crystal	space group	case	theory	remark	result	experimental value
tetragonal CdY2Ag	No. 123	-	PBEsol	-	softest optical mode frequency at q = 0 (negative if unstable) 79.60 1/cm	-
InGaAs2	Pmn21	-	PBEsol	-	softest optical mode frequency at q = 0 (negative if unstable) 38.59 1/cm; average lattice thermal conductivity at 300 K 13.15 W/(m·K); mean κ_lat of the monoisotopic crystal at T = 300 K 13.21 W/(m·K)	In0.5Ga0.5As (alloy, F-43m): thermal conductivity = 0.05 W/(cm K) (polycrystal, lattice part, minimum of the alloy series)
tetragonal AuInAg2	No. 123	-	PET-OMat-S (machine-learned potential)	-	softest optical mode frequency at q = 0 (negative if unstable) 56.20 1/cm	-
orthorhombic Zr4RuCu	No. 65	-1% equibiaxial strain in (100)	HSE06	-	softest optical mode frequency at q = 0 (negative if unstable) 104.2 1/cm	-
cubic CrFeCoGa	No. 216	-	MACE-MPA-0 (machine-learned potential)	-	softest optical mode frequency at q = 0 (negative if unstable) 183.6 1/cm	-
orthorhombic Ba2Sr3Pd	No. 71	-2.4% equibiaxial strain in (001)	PET-OMAD-S (machine-learned potential)	-	softest optical mode frequency at q = 0 (negative if unstable) 26.44 1/cm	-
monoclinic Cd3In2GaP3Se3	No. 8	at p = 1 GPa	HSE06	-	softest optical mode frequency at q = 0 (negative if unstable) 46.63 1/cm	-
orthorhombic Y2Sc2GaN5	No. 71	-	PET-OMat-S (machine-learned potential)	-	softest optical mode frequency at q = 0 (negative if unstable) -170.7 1/cm	-
hexagonal SrNi	No. 194	-	HSE03	-	softest optical mode frequency at q = 0 (negative if unstable) 42.16 1/cm	-
rhombohedral MgSc2ZrO6	No. 146	-	PBEsol	-	softest optical mode frequency at q = 0 (negative if unstable) 191.8 1/cm; mean electronic dielectric constant ε_∞ 4.518; directionally averaged long-wavelength refractive index 2.125; signed birefringence (n_ε − n_ω) -0.073	-
monoclinic Ni6Ga2Cd	No. 12	-	PBEsol	-	softest optical mode frequency at q = 0 (negative if unstable) -65.30 1/cm	-
triclinic C8H28F6N2O4V2	No. 2	at p = 2 GPa	r2SCAN+D3(BJ)	-	softest optical mode frequency at q = 0 (negative if unstable) 50.85 1/cm	-
rhombohedral SrAg	No. 166	-	PBEsol	-	softest optical mode frequency at q = 0 (negative if unstable) 61.55 1/cm	-
orthorhombic Cu2GaAlO4	No. 58	-	PBEsol	-	softest optical mode frequency at q = 0 (negative if unstable) 61.22 1/cm; mean electronic dielectric constant ε_∞ 5.871; directionally averaged long-wavelength refractive index 2.423	-
InGa5PBi5	Pmm2	-	PET-OMat-S (machine-learned potential)	metallic, and in good metals electrons carry most of the heat; the lattice part leaves out scattering by electrons, so may be too high	softest optical mode frequency at q = 0 (negative if unstable) 24.16 1/cm; average lattice thermal conductivity at 300 K 1.921 W/(m·K); mean κ_lat of the monoisotopic crystal at T = 300 K 1.925 W/(m·K)	-
monoclinic Zn4SSeTe2	No. 8	uniaxial [010] strain of -3%	Stillinger-Weber (force field)	-	softest optical mode frequency at q = 0 (negative if unstable) 77.52 1/cm	-
monoclinic Y6C3Se2S	No. 12	at p = 4.5 GPa	MACE-MPA-0 (machine-learned potential)	-	softest optical mode frequency at q = 0 (negative if unstable) 117.8 1/cm	-
monoclinic ordered Mg0.75Zn0.25O	No. 12	at p = 6 GPa	PBEsol	-	softest optical mode frequency at q = 0 (negative if unstable) 164.2 1/cm; average lattice thermal conductivity at 300 K 17.82 W/(m·K); mean κ_lat of the monoisotopic crystal at T = 300 K 18.74 W/(m·K)	-
hexagonal MgCuP	No. 186	-	SevenNet-l3i5 (machine-learned potential)	-	softest optical mode frequency at q = 0 (negative if unstable) 104.7 1/cm	-
rhombohedral CdHgSeTe	No. 160	+3% biaxial (0001) strain at constant perpendicular cell length	SevenNet-l3i5+D3(BJ) (machine-learned potential)	-	softest optical mode frequency at q = 0 (negative if unstable) 20.79 1/cm	-
LaSc2Ga3	P4/mmm	-0.8% biaxial strain in the (001) plane	PET-OMAD-S (machine-learned potential)	-	softest optical mode frequency at q = 0 (negative if unstable) 80.24 1/cm	-
rhombohedral ordered HgSe0.4Te0.6	No. 160	-	Stillinger-Weber (force field)	-	softest optical mode frequency at q = 0 (negative if unstable) 22.61 1/cm	-
trigonal La4Lu2O9	No. 164	-	MACE-MPA-0 (machine-learned potential)	-	softest optical mode frequency at q = 0 (negative if unstable) 40.70 1/cm	-
triclinic GePb2Si2C4Sn	No. 1	ε = +1% along [001], all other strain components zero	PET-MAD-S 1.6 (machine-learned potential)	-	softest optical mode frequency at q = 0 (negative if unstable) 84.80 1/cm	-